Computed values

rammelsbergite (nickel diarsenide) | r²SCAN | Drude plasma frequency 4.1 eV | ⟨v_F²⟩^(1/2) 0.50 ×10⁶ m/s | Allen–Dynes logarithmically averaged phonon energy 19 meV | α²F(ω)/ω-weighted RMS phonon energy 23 meV | electron-phonon coupling constant λ times mean square phonon energy 120 meV² | energy below which phonons contribute 50% of the EPC constant λ 20 meV
Hf4CN3 (space group Pm-3m) | r²SCAN | Drude plasma frequency 7.5 eV | ⟨v_F²⟩^(1/2) 0.99 ×10⁶ m/s | Fermi-level density of states g(E_F) summed over spin 0.26 per eV per atom | λ_ep 0.65 | transport electron-phonon coupling constant 0.84 | phonon energy ħω where cumulative λ_tr(ω) reaches λ_tr/2 20 meV
Mg2Ni3P (space group R-3m) | r²SCAN | Drude plasma frequency 5.0 eV | ⟨v_F²⟩^(1/2) 0.49 ×10⁶ m/s | Allen–Dynes logarithmically averaged phonon energy 23 meV | α²F(ω)/ω-weighted RMS phonon energy 26 meV | electron-phonon coupling constant λ times mean square phonon energy 230 meV² | energy below which phonons contribute 50% of the EPC constant λ 23 meV
BaIrCuAl5 (space group Imm2) | PBEsol+SOC | Drude plasma frequency 4.2 eV | ⟨v_F²⟩^(1/2) 0.66 ×10⁶ m/s | Allen–Dynes logarithmically averaged phonon energy 18 meV | α²F(ω)/ω-weighted RMS phonon energy 22 meV | electron-phonon coupling constant λ times mean square phonon energy 150 meV² | energy below which phonons contribute 50% of the EPC constant λ 18 meV